Computed values

We ran r2SCAN+rVV10 on Ca2ZrSe4 (space group Pbam, No. 55) and found that its vibrational entropy at 50 K is 32.2 J/(mol K), its vibrational entropy at 100 K is 95.2 J/(mol K), its vibrational entropy at 200 K is 193.9 J/(mol K), its vibrational entropy at 298 K is 259.0 J/(mol K), its vibrational entropy at 600 K is 378.0 J/(mol K) and its vibrational entropy at 1000 K is 466.9 J/(mol K). We ran r²SCAN on BaAuZn2Ge (space group I4mm, No. 107) and found that its energy above the ground-state hull is 6 meV/atom, its cohesive energy per atom is 2.97 eV atom⁻¹, its density of states at the Fermi level is 0.33 per eV per atom, its γ_band is 3.90 mJ/(mol K²), its density ρ is 8.10 g/cm3 and its spin-orbit-corrected formation energy per atom is -0.517 eV atom⁻¹. We ran PBEsol+DMFT on Rh5Co (space group P-3m1, No. 164) and found that its electronic specific heat coefficient is 35.916 mJ/(mol K²). We ran r²SCAN on MgZn2-type YbOs2 and found that its energy above the ground-state hull is 0.0 meV/atom, its cohesive energy per atom is 6.31 eV atom⁻¹, its density of states at the Fermi level is 1.44 per eV per atom, its γ_band is 10.20 mJ/(mol K²), its density ρ is 17.56 g/cm3 and its spin-orbit-corrected formation energy per atom is -0.289 eV atom⁻¹. When Zn13Ga3 (space group Amm2) is calculated with r²SCAN, the energy above the ground-state hull is 28 meV/atom, the cohesive energy per atom is 1.70 eV atom⁻¹, the density of states at the Fermi level is 0.25 per eV per atom, the γ_band is 9.4 mJ/(mol K²) and the density ρ is 6.39 g/cm3. We ran r²SCAN on Ba3Lu4O9 (space group R32, No. 155) and found that its isochoric heat capacity C_V at T = 50 K is 98 J/(mol K), its isochoric heat capacity C_V at T = 100 K is 195 J/(mol K), its isochoric heat capacity C_V at T = 200 K is 296 J/(mol K), its isochoric heat capacity C_V at T = 298 K is 341 J/(mol K), its isochoric heat capacity C_V at T = 600 K is 382 J/(mol K) and its isochoric heat capacity C_V at T = 1000 K is 392 J/(mol K). We ran r²SCAN on Sc4MgRu3 (space group P4/mmm, No. 123) and found that its energy above the ground-state hull is 37 meV/atom, its cohesive energy per atom is 5.06 eV atom⁻¹, its density of states at the Fermi level is 0.50 per eV per atom, its γ_band is 9.36 mJ/(mol K²) and its density ρ is 6.02 g/cm3. When Ba2PdOsO6 (space group C2/m, No. 12) is calculated with r²SCAN, the energy above the ground-state hull is 47 meV/atom, the cohesive energy per atom is 5.21 eV atom⁻¹, the density of states at the Fermi level is 0.06 per eV per atom, the γ_band is 1.4 mJ/(mol K²), the density ρ is 7.52 g/cm3 and the spin-orbit-corrected formation energy per atom is -1.882 eV atom⁻¹.